Computed values

formula & space group & functional & result \\
\hline
hexagonal Ba$_3$Ca$_3$As$_2$P$_4$ & P$\bar{6}$2m & r2SCAN+rVV10 shifted to the HSE06 gap & calculated onset above band gap 1.03 eV; onset of direct absorption at 10 per μm 2.11 eV; direct absorption at 589 nm 9.7 per μm; efficiency of an ideal solar cell 0.5 μm thick by direct absorption 9.4 % \\
Tl3Ce2ScS6 & C2/m & r2SCAN+rVV10 shifted to the HSE06 gap & calculated onset above band gap 0.41 eV; onset of direct absorption at 10 per μm 4.48 eV; direct absorption at 589 nm 0.00 per μm; efficiency of an ideal solar cell 0.5 μm thick by direct absorption 8.9 % \\
orthorhombic IrPTe & Pca2$_1$ & r2SCAN shifted to the HSE06 gap & calculated onset above band gap 0.75 eV; onset of direct absorption at 10 per μm 2.47 eV; direct absorption at 589 nm 0.60 per μm; efficiency of an ideal solar cell 0.5 μm thick by direct absorption 11.7 % \\
orthorhombic Cs$_2$LiP & Cmcm & r2SCAN+rVV10 shifted to the HSE06 gap & calculated onset above band gap 0.38 eV; onset of direct absorption at 10 per μm 2.37 eV; direct absorption at 589 nm 0.63 per μm; efficiency of an ideal solar cell 0.5 μm thick by direct absorption 16.5 % \\
Cs2MnAuS4 & Amm2 & r2SCAN+rVV10 shifted to the HSE06 gap & calculated onset above band gap 0.63 eV; onset of direct absorption at 10 per μm 3.21 eV; direct absorption at 589 nm 0.00 per μm; efficiency of an ideal solar cell 0.5 μm thick by direct absorption 5.4 % \\
Sn2P2S6 & P21/c & r2SCAN shifted to the HSE06 gap & calculated onset above band gap 0.31 eV; onset of direct absorption at 10 per μm 2.96 eV; direct absorption at 589 nm 0.00 per μm; efficiency of an ideal solar cell 0.5 μm thick by direct absorption 7.5 % \\
monoclinic KNiRhS$_3$ & P2$_1$/m & r2SCAN shifted to the HSE06 gap & calculated onset above band gap 0.37 eV; onset of direct absorption at 10 per μm 2.26 eV; direct absorption at 589 nm 2.2 per μm; efficiency of an ideal solar cell 0.5 μm thick by direct absorption 16.4 % \\
rhombohedral MgZrN$_2$ & R$\bar{3}$m & r2SCAN shifted to the HSE06 gap & calculated onset above band gap 1.14 eV; onset of direct absorption at 10 per μm 3.23 eV; direct absorption at 589 nm 0.00 per μm; efficiency of an ideal solar cell 0.5 μm thick by direct absorption 1.7 % \\
monoclinic AgCd$_3$Cl$_8$ & C2/m & r2SCAN+rVV10 shifted to the HSE06 gap & calculated onset above band gap 0.29 eV; onset of direct absorption at 10 per μm 1.55 eV; direct absorption at 589 nm 4.6 per μm; efficiency of an ideal solar cell 0.5 μm thick by direct absorption 25.4 % \\
orthorhombic CuPdSbSe$_3$ & P2$_1$2$_1$2$_1$ & r2SCAN shifted to the HSE06 gap & calculated onset above band gap 0.23 eV; onset of direct absorption at 10 per μm 1.41 eV; direct absorption at 589 nm 51 per μm; efficiency of an ideal solar cell 0.5 μm thick by direct absorption 27.0 % \\
rhombohedral NaIn2UCl6 & R3 & r2SCAN+U shifted to the HSE06 gap & calculated onset above band gap 0.14 eV; onset of direct absorption at 10 per μm 3.60 eV; direct absorption at 589 nm 0.00 per μm; efficiency of an ideal solar cell 0.5 μm thick by direct absorption 6.6 % \\
trigonal TlCrGe$_2$Br$_8$ & P$\bar{3}$ & r2SCAN+U+rVV10 shifted to the HSE06 gap & calculated onset above band gap 0.22 eV; onset of direct absorption at 10 per μm 3.65 eV; direct absorption at 589 nm 0.00 per μm; efficiency of an ideal solar cell 0.5 μm thick by direct absorption 9.5 % \\
monoclinic RbNpBr$_6$ & C2/m & r2SCAN+rVV10 shifted to the HSE06 gap & calculated onset above band gap 0.54 eV; onset of direct absorption at 10 per μm 2.43 eV; direct absorption at 589 nm 2.2 per μm; efficiency of an ideal solar cell 0.5 μm thick by direct absorption 18.3 % \\
trigonal Ca$_3$Mg$_2$Cu$_2$As$_4$ & P$\bar{3}$m1 & r2SCAN shifted to the HSE06 gap & calculated onset above band gap 0.58 eV; onset of direct absorption at 10 per μm 2.53 eV; direct absorption at 589 nm 7.2 per μm; efficiency of an ideal solar cell 0.5 μm thick by direct absorption 16.4 % \\
Ca2BiRhO6 & P21/c & r2SCAN shifted to the HSE06 gap & calculated onset above band gap 0.09 eV; onset of direct absorption at 10 per μm 1.97 eV; direct absorption at 589 nm 28 per μm; efficiency of an ideal solar cell 0.5 μm thick by direct absorption 28.0 % \\
triclinic CoSn$_2$V$_3$(PO$_4$)$_6$ & P1 & r2SCAN+U shifted to the HSE06 gap & calculated onset above band gap 0.35 eV; onset of direct absorption at 10 per μm 3.54 eV; direct absorption at 589 nm 0.00 per μm; efficiency of an ideal solar cell 0.5 μm thick by direct absorption 11.0 % \\
LiCrV(PO4)2F2 & P1 & r2SCAN+U shifted to the HSE06 gap & calculated onset above band gap 0.11 eV; direct absorption at 589 nm 0.00 per μm; efficiency of an ideal solar cell 0.5 μm thick by direct absorption 9.7 % \\
rhombohedral LiCeTeSe & R3m & r2SCAN+rVV10 shifted to the HSE06 gap & calculated onset above band gap 0.25 eV; onset of direct absorption at 10 per μm 3.77 eV; direct absorption at 589 nm 0.00 per μm; efficiency of an ideal solar cell 0.5 μm thick by direct absorption 10.0 % \\
orthorhombic Rb$_3$Pt$_2$O$_4$ & Cmcm & r2SCAN shifted to the HSE06 gap & calculated onset above band gap 0.04 eV; onset of direct absorption at 10 per μm 1.17 eV; direct absorption at 589 nm 2.2 per μm; efficiency of an ideal solar cell 0.5 μm thick by direct absorption 28.5 % \\
rhombohedral Na$_4$U$_3$MoN$_8$ & R$\bar{3}$m & r2SCAN shifted to the HSE06 gap & calculated onset above band gap 0.07 eV; onset of direct absorption at 10 per μm 1.58 eV; direct absorption at 589 nm 21 per μm; efficiency of an ideal solar cell 0.5 μm thick by direct absorption 29.3 % \\
LiBiI4 & P2/m & r2SCAN shifted to the HSE06 gap + SOC & calculated onset above band gap 0.16 eV; onset of direct absorption at 10 per μm 2.14 eV; direct absorption at 589 nm 8.7 per μm; efficiency of an ideal solar cell 0.5 μm thick by direct absorption 24.1 % \\
tetragonal HgBeS$_2$ & P$\bar{4}$m2 & r2SCAN shifted to the HSE06 gap & calculated onset above band gap 0.04 eV; onset of direct absorption at 10 per μm 3.22 eV; direct absorption at 589 nm 0.79 per μm; efficiency of an ideal solar cell 0.5 μm thick by direct absorption 19.2 % \\
C7H2BrF4NO & P-1 & r2SCAN+rVV10 shifted to the HSE06 gap & calculated onset above band gap 0.12 eV; onset of direct absorption at 10 per μm 3.81 eV; direct absorption at 589 nm 0.00 per μm; efficiency of an ideal solar cell 0.5 μm thick by direct absorption 0.2 % \\